Simulation summary

- hexagonal Ba1 Pt1 Sb1 [P-6m2]: DFT (LDA) density of states within about 0.2 eV of the Fermi energy 0.692 states/eV per atom, mean magnitude of the group velocity on the Fermi surface 4.312 10⁵ m/s
- orthorhombic Rh2 Sn1 [Pnma], (001) surface, 8.0 Å film: DFT-HSE06 density of states within about 0.2 eV of the Fermi energy 0.542 states/eV per atom
- monoclinic Ba6 F1 O5 [C2/m], (010) surface, 11.6 Å film: HISS density of states within about 0.2 eV of the Fermi energy 0.236 states/eV per atom
- monoclinic ordered Sn0.5Ge0.5 [Cm]: DFT-r2SCAN density of states within about 0.2 eV of the Fermi energy 0.377 states/eV per atom, mean magnitude of the group velocity on the Fermi surface 6.345 10⁵ m/s
- La3Al4Ge2 [C2/m], (010) surface, 4.3 Å film: rev-vdW-DF2 density of states within about 0.2 eV of the Fermi energy 0.593 states/eV per atom
- trigonal Ag7 Ga2 [P-3m1], +2% uniaxial strain along [0001], other dimensions held: TPSS density of states within about 0.2 eV of the Fermi energy 0.273 states/eV per atom
- orthorhombic Ge3 Ni1 Pt5 [Amm2], (010) surface, 17.3 Å film: DFT-r2SCAN density of states within about 0.2 eV of the Fermi energy 0.271 states/eV per atom
- Sc3ZrPd2 [P4/mmm]: DFT-PBEsol density of states within about 0.2 eV of the Fermi energy 0.932 states/eV per atom, Voigt–Reuss–Hill shear modulus 39.75 GPa, E_Hill 105.2 GPa, elastic stiffness coefficient c11 151.7 GPa, elastic stiffness coefficient c12 79.01 GPa, elastic stiffness coefficient c13 79.78 GPa